crystal & symmetry & method & result \\
\hline
trigonal RhAgK2Br6 & P-3m1 & r2SCAN+rVV10 & valence-band hole effective mass within the ab plane 3.7 m_e; hole effective mass along the c axis 1.8 m_e \\
orthorhombic CmCoH4 & Cmcm & r²SCAN & hole effective mass along the c axis 0.40 m_e; mh* (∥ a) 0.78 m_e; hole eff. mass (b direction) 1.6 m_e \\
monoclinic C8H16BrCoN4O5 & P21/m & r2SCAN+rVV10 & hole eff. mass (b direction) 1.7 m_e; mh* (∥ a) 3.1 m_e \\
orthorhombic Cd2LaLiO4 & Cmcm & r²SCAN & hole effective mass along the c axis 1.1 m_e; mh* (∥ a) 2.4 m_e; hole eff. mass (b direction) 18 m_e \\
Ac2TiVO6 & P21/c & r2SCAN+U & mh* (⊥ ab plane) 2.5 m_e; mh* (∥ a) 5.0 m_e; hole eff. mass (b direction) 5.1 m_e \\
rhombohedral ordered K0.5Li0.5HgCl3 & R-3 & r2SCAN+rVV10 & valence-band hole effective mass within the ab plane 2.9 m_e \\
monoclinic SrTlPO4 & P21/m & r2SCAN+rVV10 & hole eff. mass (b direction) 4.3 m_e; mh* at 18° from [101] 9.7 m_e; mh* at 7° from [10−1] 18 m_e \\
rhombohedral PuSrBr6 & R-3 & r2SCAN+rVV10 & valence-band hole effective mass within the ab plane 7.5 m_e; hole effective mass along the c axis 1.4 m_e \\
C20H24 & R-3 & r2SCAN+rVV10 & valence-band hole effective mass within the ab plane 16 m_e; hole effective mass along the c axis 1.5 m_e \\
monoclinic CrYF7 & P21/c & r2SCAN+U & hole effective mass at 3° from the a axis 9.9 m_e; hole eff. mass (b direction) 18 m_e \\
monoclinic TmPm2Rb3Te6 & C2/m & r2SCAN+rVV10 & mh* (∥ a) 0.38 m_e; hole eff. mass (b direction) 0.39 m_e; mh* (⊥ ab plane) 2.5 m_e \\
fredrikssonite (Mg2MnO5B) & - & r2SCAN+U & hole effective mass along the c axis 3.7 m_e; hole eff. mass (b direction) 4.0 m_e; mh* (∥ a) 26 m_e \\
monoclinic Np2ScCs3S6 & C2/m & r2SCAN+rVV10 & hole eff. mass (b direction) 0.96 m_e; mh* (∥ a) 0.96 m_e \\
K2SrUCl8 & P2/m & r2SCAN+U & hole effective mass along the c axis 24 m_e \\
rhombohedral Hf3Ag2OF12 & R-3m & r²SCAN & valence-band hole effective mass within the ab plane 19 m_e \\
RaSi(PO4)2 & C2/m & r²SCAN & hole eff. mass (b direction) 1.0 m_e; mh* at 10° from [10−1] 4.8 m_e; mh* at 10° from [101] 14 m_e \\
rhombohedral InScMn2O6 & R3 & r2SCAN+U & valence-band hole effective mass within the ab plane 1.1 m_e; hole effective mass along the c axis 1.5 m_e \\
Dy2ReO5 & I4/m & r²SCAN & valence-band hole effective mass within the ab plane 11 m_e; hole effective mass along the c axis 1.4 m_e \\
monoclinic ZrLiKS3 & P21/m & r²SCAN & hole effective mass along [101] 0.52 m_e; hole eff. mass (b direction) 1.5 m_e \\
monoclinic NaAsSe3 & P21 & r2SCAN+rVV10 & hole effective mass mh* at 16° from the (100) normal 0.76 m_e; mh at 16° to [001] 3.0 m_e; hole eff. mass (b direction) 5.3 m_e \\
La2I5Cl & Pm & r2SCAN+rVV10 & hole mass 7° off the ab-plane normal 0.89 m_e; hole eff. mass (b direction) 1.5 m_e; hole effective mass at 7° from the a axis 2.9 m_e \\
tetragonal HgCsBr2 & I-42m & r2SCAN+rVV10 & valence-band hole effective mass within the ab plane 0.63 m_e; hole effective mass along the c axis 0.20 m_e \\
rhombohedral YAg2LiBr6 & R-3 & r2SCAN+rVV10 & valence-band hole effective mass within the ab plane 3.5 m_e; hole effective mass along the c axis 8.7 m_e \\
monoclinic C9H19O4PSi & P21 & r2SCAN+rVV10 & mh* at 6° from [101] 8.7 m_e; hole eff. mass (b direction) 14 m_e; mh* at 2° from [10−1] 21 m_e \\
monoclinic C7H6Br2N4Zn & P21/c & r2SCAN+rVV10 & hole effective mass along the c axis 1.3 m_e \\
monoclinic V3NbO8 & Cm & r2SCAN+U & hole mass 24° off the ab-plane normal 19 m_e; hole effective mass at 24° from the a axis 30 m_e; hole eff. mass (b direction) 47 m_e \\
monoclinic NpSrTl2Br8 & P2/m & r2SCAN+rVV10 & mh* at 10° from [10−1] 3.1 m_e; mh* at 16° from [101] 3.8 m_e; hole eff. mass (b direction) 5.3 m_e \\
triclinic VBiAgO5 & P-1 & r²SCAN & hole effective mass at 17° from the a axis 2.5 m_e; hole effective mass at 8° from the b axis 5.8 m_e \\
monoclinic FeMgGe2O6 & C2/c & r2SCAN+U & hole effective mass along the c axis 4.0 m_e \\
rhombohedral Al3KFr2F12 & R-3m & r²SCAN & valence-band hole effective mass within the ab plane 12 m_e; hole effective mass along the c axis 32 m_e \\
monoclinic Pm2LaRb3O6 & C2/m & r²SCAN & hole effective mass at 17° from the a axis 2.5 m_e; hole eff. mass (b direction) 4.3 m_e; hole mass 17° off the ab-plane normal 12 m_e \\
NpBr3F & Ima2 & r2SCAN+rVV10 & mh* (∥ a) 1.7 m_e; hole eff. mass (b direction) 5.4 m_e; hole effective mass along the c axis 12 m_e \\